monoclinic Bi₂Zn₁₃SnO₈F₂₄ (space group P2/m), (801) surface plane / r2SCAN+rVV10 / surface semi-local DFT ionization potential (IP): 8.12 eV / E_vac − E_CBM (semilocal DFT): 7.94 eV
Ca2Pt3O8 (space group R-3m), (11-20) surface, atoms: as cut / r2SCAN+rVV10 / surface semi-local DFT ionization potential (IP): 5.67 eV / E_vac − E_CBM (semilocal DFT): 4.25 eV
trigonal Ga₃SbO₆F₂ (space group P3̄1c), (0001) surface plane / r2SCAN+rVV10 / surface semi-local DFT ionization potential (IP): 10.65 eV / E_vac − E_CBM (semilocal DFT): 7.37 eV
Pb3(PO4)2 (space group C2/c), (100) surface / DFT (r2SCAN) / surface semi-local DFT ionization potential (IP): 5.62 eV / E_vac − E_CBM (semilocal DFT): 1.54 eV